{"formula": "La-123 (La-123)", "xc": "DFT (PBE)", "volume of the conventional unit cell [Å³]": 185.9, "number of atoms in the cell": 13}